[r²SCAN] ScCrAs2 (space group R-3m): average Bader charge of Sc = 1.65 e, average Bader charge of Cr = 1.06 e, average Bader charge of As = -1.35 e